Pt2CuIn4 (R-3m) was studied in r2SCAN+SOC, where its density of electronic states g(E) within roughly 0.4 eV on either side of the Fermi level equals 0.423 states/eV per atom.
Within DFT-PBEsol, Sb_S in UPS (P4/nmm) (doped with 12.5% antimony) is found to have a density of electronic states g(E) within roughly 0.4 eV on either side of the Fermi level of 1.663 states/eV per atom, a spin polarisation near the Fermi level of 60.23 %, a net magnetic moment of the simulation cell (spin only) of 14.63 μB and a max. atomic spin moment m_s of 1.733 μB.
Au_Ni in TiNiAl2 (P3m1) (1/9 substitution) was studied in OFR2, where its density of electronic states g(E) within roughly 0.4 eV on either side of the Fermi level equals 0.697 states/eV per atom.
ScTi2Co3 (P4/mmm) was studied in OFR2, where its density of electronic states g(E) within roughly 0.4 eV on either side of the Fermi level equals 0.559 states/eV per atom, its spin polarisation near the Fermi level equals 53.74 % and its max. atomic spin moment m_s equals 1.053 μB.
Within MVS, W4CoRhAl6 (P-3m1) is found to have a density of electronic states g(E) within roughly 0.4 eV on either side of the Fermi level of 0.401 states/eV per atom.
Sc2MnRu2Sn (C2/m) was studied in DFT-PBEsol, where its density of electronic states g(E) within roughly 0.4 eV on either side of the Fermi level equals 0.636 states/eV per atom, its spin polarisation near the Fermi level equals -46.90 %, its highest phonon frequency at q = 0 for the cell used in the calculation equals 280.6 cm^-1, its max. atomic spin moment m_s equals 3.008 μB and its formation energy referenced to the P-3m1 phases of Sc2Ru3Sn and Sc2Mn3Sn equals -35.15 meV/atom.
Within DFT-PBEsol, N_O (site 1 of 8) in ordered Hf0.5Ti0.5NbO4 (Pm) (1/16 substitution) is found to have a density of electronic states g(E) within roughly 0.4 eV on either side of the Fermi level of 0.233 states/eV per atom.
Ti2PtAl3 (P63/mmc) was studied in WC, where its density of electronic states g(E) within roughly 0.4 eV on either side of the Fermi level equals 0.965 states/eV per atom and its max. atomic spin moment m_s equals 0.008 μB.
Zn_In (next to 3 In and 6 La) in La3Co2In4 (P3) (1/12 substitution) was studied in r2SCAN+SOC (remark: doubtful: a reported test of magnetic order or of stability may not show what is said of it), where its density of electronic states g(E) within roughly 0.4 eV on either side of the Fermi level equals 0.779 states/eV per atom.
Vac_Pd (q = 0) (4-fold site) in ScPd7P2 (I4/mmm) (supercell size: 30 atoms) was studied in DFT-PBEsol, where its density of electronic states g(E) within roughly 0.4 eV on either side of the Fermi level equals 0.374 states/eV per atom.
Within SCAN, ZrTa6C7 (C2/m) (+3% biaxial strain in the (001) plane, other dimensions held) is found to have a density of electronic states g(E) within roughly 0.4 eV on either side of the Fermi level of 0.304 states/eV per atom.
Within HISS, a neutral Ta-on-Nb antisite in TiTaNb (P3m1) (27-atom cell) is found to have a density of electronic states g(E) within roughly 0.4 eV on either side of the Fermi level of 1.011 states/eV per atom.
Within HSE06+D3(BJ), I_Te in VPt2Se4Te2 (C2/m) (1/6 substitution) is found to have a density of electronic states g(E) within roughly 0.4 eV on either side of the Fermi level of 0.195 states/eV per atom, a spin polarisation near the Fermi level of 10.75 %, a net magnetic moment of the simulation cell (spin only) of 5.708 μB and a max. atomic spin moment m_s of 1.930 μB.
ordered TiTaSe3.5Te0.5 (Pm) was studied in HSE06+D3(BJ), where its density of electronic states g(E) within roughly 0.4 eV on either side of the Fermi level equals 0.318 states/eV per atom.
Within SG4, TiSiGe (Pm) (remark: doubtful: the average over energy may be far from the value at the Fermi level itself, and can even change the other way) is found to have a density of electronic states g(E) within roughly 0.4 eV on either side of the Fermi level of 0.316 states/eV per atom.
Ta_Zr (8-fold site) in Zr4MnRh3 (P4/mmm) (1/16 substitution) was studied in DFT-HSE06, where its density of electronic states g(E) within roughly 0.4 eV on either side of the Fermi level equals 0.560 states/eV per atom.
SrMo2Si2C (P4/mmm) was studied in DFT-HSE06, where its density of electronic states g(E) within roughly 0.4 eV on either side of the Fermi level equals 0.278 states/eV per atom.
Co_Ru in MgRuAs (P4/nmm) (1/8 substitution) was studied in DFT-r2SCAN, where its density of electronic states g(E) within roughly 0.4 eV on either side of the Fermi level equals 0.478 states/eV per atom.
Zr2AuAg (I4/mmm) was studied in HLE17, where its density of electronic states g(E) within roughly 0.4 eV on either side of the Fermi level equals 1.031 states/eV per atom.
Within HSEsol, Ga_Si (next to 3 Fe) in Zr3FeSi3 (C2/m) (1/18 substitution) is found to have a density of electronic states g(E) within roughly 0.4 eV on either side of the Fermi level of 0.322 states/eV per atom.
Nb3VS8 (P-6m2) was studied in rVV10, where its density of electronic states g(E) within roughly 0.4 eV on either side of the Fermi level equals 0.643 states/eV per atom, its spin polarisation near the Fermi level equals -9.59 %, its G_H equals 27.28 GPa, its VRH-averaged elastic modulus E equals 69.24 GPa, its single-crystal elastic constant C11 equals 162.7 GPa and its single-crystal elastic constant C12 equals 55.91 GPa.
Within DFT-HSE06, Mg2Pt3Ga2 (R-3m) is found to have a density of electronic states g(E) within roughly 0.4 eV on either side of the Fermi level of 0.197 states/eV per atom.
Within DFT-PBEsol, Cr4Ru8BeSn3 (Pm-3m) (remark: not the ground state) is found to have a density of electronic states g(E) within roughly 0.4 eV on either side of the Fermi level of 0.720 states/eV per atom, a spin polarisation near the Fermi level of 77.86 %, a max. atomic spin moment m_s of 2.395 μB, a magnetocrystalline anisotropy energy E_MCA (positive favors an easy axis) of 0.000 meV/atom, a magneto-crystalline anisotropy energy (MAE) per volume (positive values favour an easy axis) of 0.000 MJ/m³ and an orbital magnetic moment of the most magnetic element of 0.004 μB.
Ni4Mg3In5 (P-43m) was studied in r2SCAN+rVV10, where its density of electronic states g(E) within roughly 0.4 eV on either side of the Fermi level equals 0.503 states/eV per atom.